Calculated properties

## orthorhombic Ge1 In1 Y2 (Amm2, #38)
r2SCAN+SOC results
volume of the unit cell: 203.4 Å³
number of atoms in the cell: 8

## trigonal B1 In2 N3 (P3m1, #156)
DFT (PBEsol) results
cell volume V: 146.9 Å³
number of formula units Z: 2